First-principles data

| crystal | symmetry | case | method | remark | result |
|---|---|---|---|---|---|
| NiO | Pca21 | on the lattice of SnO | rev-vdW-DF2 | - | average distance from each atom to its closest neighbor 1.790 Å; average nearest-neighbor distance at the 3-coordinate Ni site 1.824 Å |
| ruthenium diboride (110) deposited on MgPd(110) | - | - | r2SCAN+rVV10 | - | separation work 3.28 J/m2; shortest distance across the interface 2.14 Å; contact potential 1.39 eV |
| CsZn2Br5 | No. 11 | - | HSE06 | - | computed direct gap Eg^dir 4.51 eV; computed band gap in the presence of spin-orbit coupling 4.37 eV; computed SOC-corrected minimum direct gap 4.37 eV |
| Eu2H2IBr | P4mm | - | r2SCAN+rVV10 | - | magnetic moment 2.33 μ_B/atom |
| Ca2ZrTiSi2O10 | P-1 | holes | r2SCAN + spin-orbit coupling | - | Seebeck coefficient α for a doping density of 1e+18/cm³ at 600 K 798 uV/K; Seebeck coefficient α for a doping density of 1e+19/cm³ at 600 K 600 uV/K; Seebeck coefficient α for a doping density of 1e+20/cm³ at 600 K 403 uV/K; Seebeck coefficient α for a doping density of 1e+21/cm³ at 600 K 213 uV/K |
| InGaPSb | No. 160 | +3.6% uniaxial strain along [0001], other dimensions held | PBEsol | without LO-TO splitting | highest phonon wavenumber at q = 0 (without LO–TO splitting) 298 cm⁻¹ |
| GaCl2F | Immm | - | r2SCAN+rVV10 | - | magnetic moment 0.00 μ_B/atom |
| ordered Cd0.25Zn0.75O | No. 31 | - | r2SCAN | - | density ρ 6.03 g cm⁻³; decomposition energy (negative if stable) 24 meV/atom; cohesive energy 3.60 eV/atom |
| AgBiSnS3 | P21/m | - | HSE06 + spin-orbit coupling | - | undoped thermopower S at 600 K with relaxation time inversely proportional to the DOS 108 uV/K; undoped thermopower S at 900 K with relaxation time inversely proportional to the DOS 29 uV/K |
| Ba2CrTiO6 | No. 139 | - | r2SCAN+U | - | O 2p orbital occupancy per atom 5.1; oxygen 2p band centre (filled states only, valence band top at zero) -2.35 eV |
| ScTaNi4Al2 | No. 123 | - | r2SCAN | - | scandium electric field gradient (Vzz) -0.40 ×10²¹ V/m²; asymmetry parameter of the electric field gradient at Sc 0.00; Sc NQCC (absolute value) 2.11 MHz; highest zero-field quadrupole resonance frequency of the Sc nuclei 0.451 MHz; tantalum electric field gradient (Vzz) 1.02 ×10²¹ V/m²; asymmetry parameter of the electric field gradient at Ta 0.00 |
| Tl2YNpCl8 | P2/m | - | r2SCAN+rVV10 shifted to the HSE06 gap | - | long-wavelength index of refraction 1.80; high-frequency dielectric constant ε∞ 3.24; refractive index n (λ = 589 nm) 1.84; zero-frequency electronic birefringence Δn(0) 0.116; optical birefringence at 589 nm 0.130; Abbe number (νd) 29 |
| RbTl(SO4)2 | No. 155 | - | r2SCAN | - | conduction-band density-of-states effective mass 1.6 mₑ; CB effective density of states at room temperature 5.2e+19 cm^-3; energy distance from the lowest conduction band to the next 4.42 eV; valence-band hole effective mass 3.8 mₑ; DOS effective mass m*_DOS (holes) 5.4 mₑ; valence-band effective DOS at room temperature 3.2e+20 cm^-3 |
| Al2Te2S | Cc | - | r2SCAN+rVV10 | - | volume per atom 28.8 A^3/atom |
| MgAu2Al | Fm-3m | - | r2SCAN | - | ρ(300 K) 10.2 μΩ-cm |
| K3NaRu2O8 | No. 15 | - | r2SCAN | - | bulk modulus B0 30 GPa |